Simulation summary

When C2INO in P-1 is calculated with PET-OMat-S+D3(BJ) (machine-learned potential), the unit-cell volume (Z = 2) is 205.7 Å³.